compound, symmetry, system, method, remark, result
indium monosulfide (InS), R3m, -, r2SCAN, -, conduction-band Fröhlich electron–phonon coupling constant 0.948; electron-polaron binding energy Eb 25 meV; electron polaron effective mass 0.39 mₑ; Fröhlich α (holes) 1.75; polaron binding energy for holes 49 meV; ⟨ħω_LO⟩ 27 meV
AgZn4Al7 intermetallic, P-3m1, -, r2SCAN, -, formation enthalpy 0.02 eV per atom
PdBrCl, P21/c, -, r2SCAN+rVV10, -, average net Bader charge per Pd atom 0.59 e; average net Bader charge per Br atom -0.20 e; average net Bader charge per Cl atom -0.38 e
Ge2SiO6, C2/c, electrons in the conduction band, HSE06 + spin-orbit coupling, -, maximum power factor divided by relaxation time at room temperature 2.9 ×10¹⁰ W/(m K² s); maximum power factor divided by relaxation time at 600 K 8.1 ×10¹⁰ W/(m K² s); maximum power factor divided by relaxation time at 900 K 14 ×10¹⁰ W/(m K² s)
niobium molybdenum oxide Nb2MoO8, Cmm2, -, MS-PBEl, -, cell volume per atom 14.3 A^3/atom
cubic TaIr3 (100)/cubic Hg3S2Cl2 (100), -, -, r2SCAN+rVV10, -, shortest film–substrate distance 2.35 angstrom; interfacial dipole 0.11 eV
Sn2SeTe, I41/amd, -, rSCAN, -, optical reflectance for 589 nm light 69.25 %; index of refraction at 589 nm 4.290; extinction coefficient at 589 nm 5.275; index of refraction at 193 nm 1.301; extinction coefficient at 193 nm 1.431
sodium indium selenide NaIn4Se5, I4/m, -, anisotropic Eliashberg theory in r2SCAN, -, "Tc (anisotropic Eliashberg, r2SCAN) 6.7 K"
magnesium plutonium fluoride MgPuF6, Fm-3m, -, r2SCAN shifted to the HSE06 gap, -, RI (long-wavelength limit) 1.42; high-frequency dielectric constant ε∞ 2.01; index of refraction at 589 nm 1.43; Abbe value 65; direct absorption onset at α = 1 μm⁻¹ 3.87 eV; calculated energy difference ΔE (absorption onset minus band gap) 0.01 eV
Pb16Zn4Ti3GeNb8O48, Cm, (010) surface, r2SCAN, perhaps lowered by a distortion, surface energy σ 0.99 J m-2
LiPbPuBr6, P-31c, -, r2SCAN+U, -, average Bader volume per Li atom 4.0 Å^3; average Bader volume per Pb atom 25.9 Å^3; average Bader volume per Pu atom 21.6 Å^3; average Bader volume per Br atom 40.1 Å^3
barium strontium oxide BaSrO2, R-3m, lithium substitutional on strontium, HSE06, -, ε(1-/1+) − Ev 0.77 eV; Ec − ε(1-/1+) 3.23 eV
nickel tungstate (NiWO4), P2/c, -, B3LYP, -, high-frequency dielectric constant ε∞ 5.01
AgReO4, I41/a, -, G0W0 with spin-orbit coupling, -, calculated band gap Eg 3.75 eV
VNi3Ga2 intermetallic, P4/mmm, -, r2SCAN, -, ρλ figure of merit along the worst transport axis 17.6 ×10⁻¹⁶ Ω m²
zirconium zinc carbide Zr3Zn3C, Fd-3m, -, r2SCAN, -, ħω_p 1.8 eV; rms Fermi velocity √⟨v_F²⟩ 0.15 ×10⁶ m/s; logarithmic average phonon frequency ω_log 19 meV; ħω̄_2 25 meV; EPC constant λ × second moment of the phonon energy ⟨ω²⟩ 430 meV²; λ-weighted median phonon energy 19 meV